Computed values

LiGaS2 (lithium gallium sulfide) in I-42d, tetragonal / SevenNet-0 (machine-learned potential) / unit-cell volume 327.3 Å³ / number of atoms in the cell 16 / volume per atom 20.45 Å³
Zn3Hg2S4Se in Imm2, orthorhombic / PBEsol / unit-cell volume 443.5 Å³ / number of formula units Z 2 / volume per atom 22.18 Å³
Nb4V2CN in P-3m1 / MACE-MPA-0 (machine-learned potential) / unit-cell volume 113.7 Å³ / number of formula units Z 1
In20La12O47S in P1, triclinic / HSE06 / unit-cell volume 1203 Å³ / number of atoms in the cell 80 / volume per atom 15.04 Å³
B2 AlRh / PET-MAD-S 1.6 (machine-learned potential) / unit-cell volume 26.48 Å³ / number of atoms in the cell 2
intermetallic Fe4CoPt in P2/m, monoclinic / PBEsol / unit-cell volume 71.86 Å³ / number of formula units Z 1
ordered Hf0.75Ti0.25O2 in I-42m, tetragonal / PBEsol / unit-cell volume 258.0 Å³ / number of atoms in the cell 24 / volume per atom 10.75 Å³
intermetallic CoNi2TiAl4 in Pmmm, orthorhombic / PBE / unit-cell volume 104.9 Å³ / number of atoms in the cell 8
Y6MoO12 (yttrium molybdenum oxide) in R-3, rhombohedral / PBEsol / unit-cell volume (hexagonal axes) 754.1 Å³ / number of atoms in the cell 57
intermetallic Cu2ZnAl2 in P-3m1, trigonal / r2SCAN / unit-cell volume 71.85 Å³ / number of formula units Z 1
MnV2O5 (manganese vanadium oxide) in Cmcm, orthorhombic / r2SCAN+rVV10 / unit-cell volume (Z = 4) 357.1 Å³ / volume per atom 11.16 Å³
VRh2Ga in Fm-3m / MS-PBEl / unit-cell volume (Z = 4) 219.9 Å³
CsCaN3O6 in R3, rhombohedral / r2SCAN / unit-cell volume (hexagonal axes) 507.2 Å³ / number of atoms in the cell 33
intermetallic Li8Sr2Ga9 in R3m, rhombohedral / r2SCAN / unit-cell volume (hexagonal axes) 1041 Å³ / number of atoms in the cell 57
Co3PtNi3 in P63/m / r2SCAN+rVV10 / unit-cell volume (14 atoms) 158.4 Å³ / volume per atom 11.31 Å³
intermetallic KIn2Ga in F-43m, cubic / r2SCAN / unit-cell volume 419.4 Å³ / number of atoms in the cell 16 / volume per atom 26.21 Å³
CaPt6B2 (calcium platinum boride) in P6/mmm, hexagonal / r2SCAN / unit-cell volume (9 atoms) 147.1 Å³ / volume per atom 16.34 Å³
SrV2O(PO4)2 in Pnma / r2SCAN+U / unit-cell volume 704.5 Å³ / number of formula units Z 4
C40 MoSi2 / PBEsol / unit-cell volume (9 atoms) 119.0 Å³ / volume per atom 13.22 Å³
Ta4Cu3 in P6/mmm / HSE06 / unit-cell volume (Z = 1) 107.3 Å³
Ag15P4S16Cl3 in I-43d, cubic / PET-OMAD-S (machine-learned potential) / unit-cell volume 3170 Å³ / number of atoms in the cell 152
Ruddlesden–Popper Ru2Sr3O7 in I4/mmm, tetragonal / PBE / unit-cell volume (24 atoms) 322.2 Å³
intermetallic Ti3Mo2Pt in P4/mmm, tetragonal / EAM (force field) / unit-cell volume 98.49 Å³ / number of formula units Z 1
intermetallic LiNbOsSn in F-43m, cubic / HSE06 / unit-cell volume (16 atoms) 250.1 Å³ / volume per atom 15.63 Å³
intermetallic InGa2Bi3 in I-4m2, tetragonal / BLYP / unit-cell volume (Z = 2) 465.6 Å³
BaSrZr2O6 in Pm / MACE-MPA-0 (machine-learned potential) / unit-cell volume 151.3 Å³ / number of formula units Z 1
Cd4P6ICl in C2, monoclinic / vdW-DF-cx / unit-cell volume 541.4 Å³ / number of formula units Z 2 / volume per atom 22.56 Å³
C2ZnN2S2 in P21/c, monoclinic / rVV10 / unit-cell volume 249.2 Å³ / number of formula units Z 2
Ag2InSnSb2 (silver indium tin antimonide) in R3m, rhombohedral / PBEsol / unit-cell volume (hexagonal axes, Z = 3) 449.6 Å³
PO2 in Im-3 / r2SCAN+D3(BJ) (remark: doubtful) / unit-cell volume (Z = 12) 524.4 Å³
Cd2SSe in P63mc / PBE (remark: doubtful) / unit-cell volume 223.3 Å³ / number of formula units Z 2
Pb2ZrNbO6 in Fm-3m / PBEsol / unit-cell volume (40 atoms) 547.7 Å³ / volume per atom 13.69 Å³